DFT results

At the r2SCAN+rVV10 with HSE06 band edges level, a tellurium(10-10)/CaMg2Sb2(10-11) junction shows a valence offset (film less substrate) of -0.33 eV and a conduction offset (film less substrate) of -1.09 eV.
At the r2SCAN+rVV10 with HSE06 band edges level, a sodium selenide (110)/SrNiF6(10-10) junction shows a valence offset (film less substrate) of 3.16 eV and a conduction offset (film less substrate) of 2.27 eV.
At the r2SCAN+rVV10 with HSE06 band edges level, a rhodium(III) sulfide (001)/YAG(110) junction shows a valence offset (film less substrate) of 1.26 eV and a conduction offset (film less substrate) of -3.84 eV.
At the r2SCAN+rVV10 with dielectric-dependent hybrid r2SCAN band edges level, a HgCdTe2(100) [zincblende (110)]/zinc tin antimonide (110) junction, coincidence cell 2 (remark: not checked against measurements) shows a valence offset (film less substrate) of -0.57 eV and a conduction offset (film less substrate) of -0.39 eV.
At the r2SCAN+rVV10 with HSE06 band edges level, an indium nitride (10-10)/zinc oxide (11-20) junction shows a valence offset (film less substrate) of 0.95 eV and a conduction offset (film less substrate) of -0.89 eV. Experiment gives the interface of InN with ZnO a valence band offset of 0.82 eV (in size, (0001) face, photoemission) and a conduction band offset of 1.85 eV (in size, (0001) face, photoemission).
According to r2SCAN+rVV10 with HSE06 band edges, a hexagonal gallium nitride (11-20)/CZTS(001) junction, coincidence cell 3 has a valence offset (film less substrate) of -0.395 eV and a conduction offset (film less substrate) of 1.47 eV.
At the r2SCAN+rVV10 with HSE06 band edges level, Pnma Ca2Si(001) on I4/mmm Nd2O2Te(101) (remark: 4f levels left out) shows a valence offset (film less substrate) of 2.01 eV and a conduction offset (film less substrate) of 0.52 eV.
According to r2SCAN+rVV10 with HSE06 band edges, Fm-3m Li2Se(111) on R-3c Ga2O3(0001) has a valence offset (film less substrate) of 1.78 eV and a conduction offset (film less substrate) of 0.83 eV.
At the r2SCAN+rVV10 with HSE06 band edges level, a neodymium oxybromide (001)/Ba2ZrS4(001) junction (remark: 4f levels left out) shows a valence offset (film less substrate) of -2.59 eV and a conduction offset (film less substrate) of 1.54 eV.
According to r2SCAN+rVV10 with HSE06 band edges, a rhombohedral indium monoselenide (0001)/aluminum arsenide (111)A junction has a valence offset (film less substrate) of -1.11 eV and a conduction offset (film less substrate) of -1.96 eV.
According to r2SCAN+rVV10 with HSE06 band edges, P3121 AlAsO4(01-12) on I-42d SiO2(100), fit 2 has a valence offset (film less substrate) of -0.0958 eV and a conduction offset (film less substrate) of -1.69 eV.
According to r2SCAN+rVV10 with HSE06 band edges, an ε-GaSe(0001)/Na2PtO2(010) junction has a valence offset (film less substrate) of -0.422 eV and a conduction offset (film less substrate) of -1.83 eV.